First-principles data

TiSe/AlSb (001) Schottky contact by r²SCAN with HSE06 band edges (remark: this method failed its lab check) -> electron Schottky barrier 1.25 eV, hole Schottky barrier 0.32 eV
Co (0001)/A-type sesquioxide-structured La₂O₃ (0001) stack by r²SCAN+rVV10 with HSE06 band edges -> electron Schottky barrier 1.88 eV
Fm-3m Ag(111) on P4/mbm RbAlF4(001) by r²SCAN+rVV10 with HSE06 band edges (remark: this method failed a lab check: a barrier's change between two metals on one substrate) -> electron Schottky barrier 6.29 eV, hole Schottky barrier 3.37 eV
1L-GaSe supported on Pt₃Sn (111) by r²SCAN+rVV10 with HSE06 band edges (remark: this method failed a lab check: a barrier's change between two contacts, against spectra) -> electron Schottky barrier 0.936 eV, hole Schottky barrier 2.05 eV